[r2SCAN] Mn2Pd8P (space group Immm): states at the Fermi level = 0.32 per eV per atom
[r2SCAN with the coupling to phonons] hexagonal MgMoB4 (space group P6/mmm), spin-orbit: if heavy: Sommerfeld coefficient γ in r2SCAN, with any correction for spin-orbit coupling = 2.99 mJ/(mol K²)
[PBEsol] tetragonal YFe2Si2(103) surface (space group I4/mmm), no spin: work function = 4.2 eV
[r2SCAN+rVV10] P63/mmc WSe2(0001) on I-42d CuBS2(110): work of separation = 0.28 J/m², shortest distance across = 3.32 Å, interface dipole = 0.05 eV
[r2SCAN] hexagonal Ta4AuC2S (space group P-6m2): bulk modulus = 224 GPa
[r2SCAN+rVV10 with HSE06 band edges] MgPSe3/phosphorene bilayer (remark: this method failed a lab check: barrier for holes): hole barrier from the lower sheet into the upper = 1.20 eV
[r2SCAN+rVV10] monoclinic K2TlP7(010) surface (space group Cc): surface energy = 0.3 J/m2
[HSE06] trigonal EuInAlGe2 (space group P3m1): lowest optical phonon at the zone centre (negative if imaginary) = 61.16 cm⁻¹
[r2SCAN] tetragonal ZrCoRhSi2 (space group I-4m2): resistivity times mean free path along worst axis = 21.3 ×10⁻¹⁶ Ω m²
[r2SCAN shifted to the HSE06 gap] trigonal CaTiIrO6 (space group P-31c): calculated onset above band gap = 0.11 eV, onset of direct absorption at 10 per μm = 2.25 eV, direct absorption at 589 nm = 0.96 per μm, efficiency of an ideal solar cell 0.5 μm thick by direct absorption = 19.9 %
[r2SCAN] trigonal InRu2O6(0001) surface (space group P-3m1), In-terminated, with 3 O beneath: moment within spheres of topmost atoms (Ru) = 0.67 μB
[r2SCAN+rVV10] amorphous Hf0.6Ta0.29Al0.11O2.09 (remark: a learned potential made the glass; this method failed its lab check; its conductivities tend to be low): Allen-Feldman thermal conductivity (600 K) = 0.933 W/(m K)
[BEEF-vdW] Al2BiSbTe4 (space group P2/m): volume = 30 Å³/atom
[r2SCAN] orthorhombic TiTaZn (space group Cmme): permittivity at 633 nm (ε1) = -0.81, permittivity at 633 nm (ε2) = 18
[r2SCAN] hexagonal PrCl2F (space group P6_3/mmc): rms displacement along one axis (F, 0 K) = 6.3 pm, rms displacement along one axis (F, 300 K) = 13.1 pm, rms displacement along one axis (Cl, 0 K) = 5.9 pm, rms displacement along one axis (Cl, 300 K) = 13.0 pm, rms displacement along one axis (Pr, 0 K) = 3.7 pm, rms displacement along one axis (Pr, 300 K) = 10.5 pm
[Boltzmann equation in r2SCAN+U, with Pt's mass set to 106] MnPdPt2O6 (space group Cmmm), temperature: 300, mass of: Pt, mass: 106.0 (remark: without scattering by spins): lattice thermal conductivity along b at 300 K by the Boltzmann equation in r2SCAN+U, with one element's mass changed = 21.59 W/(m K), lattice thermal conductivity along c at 300 K by the Boltzmann equation in r2SCAN+U, with one element's mass changed = 36.24 W/(m K)
[r2SCAN with spin-orbit coupling] monoclinic InGa2Te3 (space group C2/m): inversion energy by r2SCAN (negative if inverted) = 1.29 eV
[r2SCAN+rVV10] cubic NbCu3Po4 (space group P-43m): density = 8.44 g/cm³, cohesive energy = 3.69 eV/atom
[r2SCAN] monoclinic Y2AuSi (space group P2_1/m): field gradient Vzz (Si) = -0.87 ×10²¹ V/m², field gradient's asymmetry (Si) = 0.65
[r2SCAN+SOC] tetragonal MgRh4Al3 (space group P4/mmm), neutral Rh_Al (site 2 of 3), 32-atom cell: density of states within about 0.4 eV of the Fermi level = 0.318 states/eV per atom
[r2SCAN] CaCu3O4 (space group Pm-3n), at 300 K: lattice thermal conductivity = 15 W/(m K), isotopically pure lattice thermal conductivity = 16 W/(m K), lattice thermal conductivity in 100 nm grains = 9.9 W/(m K), lattice thermal diffusivity = 4.9 mm²/s, isochoric heat capacity = 3.15 MJ/(m³ K), heat capacity weighted anharmonic linewidth percent of frequency = 1.2
[r2SCAN0] filled skutterudite LaFe4Sb12: spin moment of Fe = 2.48 μB
[r2SCAN] orthorhombic KHfON (space group Pca2_1): cohesive energy with spin-orbit coupling = 5.72 eV/atom
[r2SCAN] trigonal BaMgMo2O8 (space group P-3m1): elastic constant (C11) = 110 GPa, elastic constant (C12) = 59.1 GPa, elastic constant (C13) = 36.5 GPa, elastic constant (C33) = 80.6 GPa, elastic constant (C44) = 22.7 GPa, elastic constant (C14) = 6.0 GPa